DFT results

| Formula | Symmetry | Theory | Remark | Result | experiment |
|---|---|---|---|---|---|
| rhombohedral TeSe2 | R-3m | r²SCAN + SOC | The undoped crystal's own electrons and holes change the coefficient by 10 μV/K or more up to 10¹⁹ per cm³ at 300 K, up to 10²⁰ at 600 K and up to 10²⁰ at 900 K, and the second set's often at heavier doping and lower temperature too. Those values, of which some even have their sign reversed, hang on the gap, and on giving electrons and holes the same relaxation time. r2SCAN usually makes a gap too narrow. HSE06 gives these bands a gap of 0.32 eV | undoped conductivity over relaxation time (a, 300 K) 0.14 ×10¹⁸ per Ω m s; undoped conductivity over relaxation time (a, 600 K) 1.5 ×10¹⁸ per Ω m s; undoped conductivity over relaxation time (a, 900 K) 4.1 ×10¹⁸ per Ω m s; undoped conductivity over relaxation time (c, 300 K) 0.051 ×10¹⁸ per Ω m s; undoped conductivity over relaxation time (c, 600 K) 0.50 ×10¹⁸ per Ω m s; undoped conductivity over relaxation time (c, 900 K) 1.3 ×10¹⁸ per Ω m s | - |
| triclinic chloronitrobenzene | P-1 | r²SCAN+rVV10 | - | energy of formation -0.33 eV/atom | - |
| low-temperature tetragonal (LTT) NiNd2O4 | - | r²SCAN+U | - | mean electron mass 0.66 m_e | - |
| orthorhombic Al4SrBaS8 | C222 | TPSSh | - | calculated band gap 4.81 eV | - |
| Ni14CuSn | Amm2 | r2SCAN | - | volume 11.2 Å³/atom | - |
| amorphous iron-nickel-hafnium (46 at.% Fe, 38 at.% Ni and 16 at.% Hf) | - | r2SCAN | a learned potential made the glass | density 9.854 g/cm³; formation energy -0.073 eV/atom | - |
| orthorhombic SnPtPr | Pnma | r2SCAN | - | bulk modulus 106 GPa | - |
| Fe5Si3 | Cmmm | r2SCAN | - | net moment 0.00 μB/atom | Fe5Si3 (D8_8 (Mn5Si3 type), P63/mcm): saturation moment per atom 0.606 μB (0 K) |